Simulation summary

formula  space group  theory  remark  result
VCo2Al3  P4/mmm  DFT-r2SCAN  -  atomisation energy per atom 4.59 eV per atom; electronic density of states at the Fermi level N(EF) 0.32 per eV per atom; bare electronic specific heat coefficient γ 4.50 mJ/(mol K²); density ρ 5.51 g/cc
SrLa4Y3Te8  R-3m  r2SCAN+rVV10  -  energy above hull (E_hull) 32 meV per atom; atomisation energy per atom 4.98 eV per atom; electronic density of states at the Fermi level N(EF) 0.59 per eV per atom; bare electronic specific heat coefficient γ 22.1 mJ/(mol K²); density ρ 6.25 g/cc; SOC-corrected formation energy -1.728 eV per atom
V4SiC2P  P-6m2  DFT-r2SCAN  -  energy above hull (E_hull) 32 meV per atom; atomisation energy per atom 5.92 eV per atom; electronic density of states at the Fermi level N(EF) 0.56 per eV per atom; bare electronic specific heat coefficient γ 10.48 mJ/(mol K²); density ρ 5.35 g/cc
Ag4La3Si4  Immm  DFT-r2SCAN  -  energy above hull (E_hull) 41 meV per atom; atomisation energy per atom 4.35 eV per atom; electronic density of states at the Fermi level N(EF) 0.28 per eV per atom; bare electronic specific heat coefficient γ 7.3 mJ/(mol K²); density ρ 6.74 g/cc
Sc3Ti2Zn3  Immm  DFT-r2SCAN  -  energy above hull (E_hull) 60 meV per atom; atomisation energy per atom 3.48 eV per atom; electronic density of states at the Fermi level N(EF) 0.83 per eV per atom; bare electronic specific heat coefficient γ 15.68 mJ/(mol K²); density ρ 4.84 g/cc
SrSe  P63/mmc  DFT (LDA)  -  entropy at 298.15 K 81.28 J/(mol K)
Sr4Au3Al  Pmm2  DFT-r2SCAN  -  energy above hull (E_hull) 39 meV per atom; atomisation energy per atom 3.28 eV per atom; electronic density of states at the Fermi level N(EF) 0.72 per eV per atom; bare electronic specific heat coefficient γ 13.60 mJ/(mol K²); density ρ 6.60 g/cc; SOC-corrected formation energy -0.657 eV per atom
NiSn with Co on 3 of 10 Ni sites and Ga on 1 of 10 Sn sites  -  DFT-r2SCAN  it fails the test of stability  relative formation volume -9.87 %; formation energy (E_form) -0.162 eV/atom; ΔE vs. competing phases 0.056 eV/atom
α-AuTi  -  PBEsol+DMFT  -  electronic heat capacity coefficient 2.910 mJ/(mol K²)
Y6SbSe5  C2/m  r2SCAN+rVV10  -  energy above hull (E_hull) 5 meV per atom; atomisation energy per atom 5.47 eV per atom; electronic density of states at the Fermi level N(EF) 0.43 per eV per atom; bare electronic specific heat coefficient γ 12.2 mJ/(mol K²); density ρ 5.90 g/cc; SOC-corrected formation energy -1.934 eV per atom
RuCo2Ba3O9  Cm  r2SCAN+U  -  vibrational entropy at 50 K 28 J/(mol K); vibrational entropy at 100 K 94 J/(mol K); vibrational entropy at 200 K 225 J/(mol K); vibrational entropy at 298 K 333 J/(mol K); vibrational entropy at 600 K 562 J/(mol K); vibrational entropy at 1000 K 746 J/(mol K)
Co2ZnTe4  Fd-3m  DFT-r2SCAN  -  constant-volume heat capacity (Cv, 50 K) 53.9 J/(mol K); constant-volume heat capacity (Cv, 100 K) 115.5 J/(mol K); constant-volume heat capacity (Cv, 200 K) 155.4 J/(mol K); constant-volume heat capacity (Cv, 298 K) 165.2 J/(mol K); constant-volume heat capacity (Cv, 600 K) 172.2 J/(mol K); constant-volume heat capacity (Cv, 1000 K) 173.6 J/(mol K)